DFT results

crystal, symmetry, method, result
Li3AlAs2Mo2O14, P-1, DFT-r2SCAN, unit cell volume 244.9 Å³; number of atoms in the cell 22
LaCuOTe, P4/nmm, PET-OMat-S (machine-learned potential), unit cell volume 164.8 Å³; number of atoms in the cell 8
Cd3SbCl3, Pm, DFT-PBEsol, volume of the conventional unit cell (Z = 1) 234.9 Å³
CrSi2-type TaGe2, -, DFT-r2SCAN, unit-cell volume 144.2 Å³; number of atoms in the cell 9
RuP3, P-1, DFT-PBEsol, unit cell volume (16 atoms) 240.0 Å³
TlO3Cl, R3m, DFT-PBEsol, unit-cell volume (hexagonal axes) 252.2 Å³; number of formula units Z 3
CuMgNiCoSe4, P-6m2, r2SCAN+rVV10, unit-cell volume (64 atoms) 1141 Å³
CrF6, R-3, LDA+U, conventional cell volume (hexagonal axes) 227.9 Å³; number of atoms in the cell 21